Calculated properties

Sr3Pd2P3 (P-62m, no. 189) was studied in r²SCAN, where its unit cell volume (Z = 1) equals 195.0 Å³.
Within vdW-DF-C09, Ca2CdIBr5 (Cm, no. 8) is found to have a unit cell volume of 542.2 Å³ and a number of formula units Z of 2.
Pb2ZrHfO6 (P4mm, no. 99) was studied in LDA, where its unit cell volume equals 138.3 Å³ and its number of formula units Z equals 1.
Within HSE06, CaHN (Ama2, no. 40) is found to have a unit cell volume (Z = 4) of 132.2 Å³.
Within PBE, CdHgSeTe (P3m1) is found to have a unit cell volume of 133.5 Å³, a number of formula units Z of 1 and a volume per atom of 33.37 Å³.
In2Ga5As6Sb (R3m, no. 160) was studied in PBEsol, where its unit cell volume (hexagonal axes, Z = 3) equals 1052 Å³.
Within r²SCAN, CaCo4B (P6/mmm, no. 191) is found to have a unit cell volume (Z = 2) of 151.0 Å³.
Within PBEsol, ZrS (I4_1md, no. 109) is found to have a unit cell volume (8 atoms) of 138.1 Å³.
alpha-NaFeO2 was studied in r2SCAN+U, where its unit cell volume (hexagonal axes) equals 127.4 Å³, its number of formula units Z equals 3 and its volume per atom equals 10.62 Å³.
Within GAM, Mg2CdSnSe4 (Pmm2) is found to have a unit cell volume (Z = 1) of 199.9 Å³.
ZnMnAs2O7 (P2_1/c, no. 14) was studied in r2SCAN+U, where its unit cell volume equals 538.6 Å³ and its number of atoms in the cell equals 44.
Within r2SCAN+D3, orthorhombic BeSiN2 (Pna21) is found to have a unit cell volume (Z = 4) of 131.8 Å³.